DFT results

## Li<sub>3</sub>AgI<sub>4</sub> in No. 38
r2SCAN meta-GGA results
average volume per atom: 33.6 Å^3/atom